Calculated properties

Formula & Space group & System & Method & Lowest zone-centre optic mode frequency (negative when imaginary) [1/cm] \\
\hline
MgBe₃S₂Te₂ & R3m & - & PET-OMAD-S (machine-learned potential) & 33.98 \\
GeSn₉ & R3m & -1.5% biaxial strain in the (0001) plane & r²SCAN & 27.60 \\
L12 TiCo3 & Pm-3m & +1.2% biaxial strain in the (110) plane & PET-OMat-S (machine-learned potential) & 173.2 \\
InVO₂ & R3̄m & - & HSE03 & 68.43 \\